Calculated properties

We ran r²SCAN+rVV10 on hexagonal MnBi(10-10) deposited on hexagonal MnSb(10-10) and found that its work of separation is 1.81 J/m2, its shortest interfacial contact distance is 2.82 Å and its work function of MnBi minus that of MnSb is -0.230 eV.

When HfTi4C5 (R-3m) is calculated with PET-OMat-S (machine-learned potential), the C44 is 168.3 GPa, the Poisson's ratio (Hill) is 0.226, the longitudinal sound velocity vl (polycrystalline) is 8.264 km/s, the transverse sound velocity vt of the polycrystalline aggregate is 4.920 km/s and the Debye temperature from elastic constants is 736.0 K.

We ran HISS+SOC on Mg3ZrCu4 (Im-3m) and found that its theoretical bandgap is 0.00 eV.

When Nb2VAu (P4/mmm) is calculated with r2SCAN meta-GGA, the formation enthalpy is -0.05 eV atom⁻¹.

When GaS/BiI3 bilayer is calculated with r²SCAN+rVV10 with HSE06 band edges, the conduction band offset ΔEc (positive if lower in BiI3) is 1.12 eV.

When In6SnBi (P4/mmm) is calculated with r2SCAN meta-GGA, the unscreened free-carrier plasma energy ħω_p is 7.92 eV, the minimum unscreened ħω_p over polarizations is 7.24 eV, the position of the lowest plasmon resonance is 11.35 eV, the −ε1/ε2 at 633 nm is 1.5, the opaque-surface solar absorptance α_sol is 15 % and the daylight transmission at 10 nm thickness is 13 %.

We ran r2SCAN meta-GGA on Pd9PtAl2 (P4/mmm) and found that its bare plasma frequency ωpl is 3.80 eV, its root-mean-square Fermi velocity is 3.24 ×10⁵ m/s, its resistivity–mean free path product (ρλ) is 13.0 ×10⁻¹⁶ Ω m², its lowest free-carrier plasma energy is 3.39 eV, its largest principal value of ωp is 3.98 eV and its ρ0λ along the best axis is 11.7 ×10⁻¹⁶ Ω m².

When the (1 1 0) surface of Co4ZnAl5 (P4/mmm) (4.0 Å film) is calculated with vdW-DF, the E_vac − EF is 4.47 eV.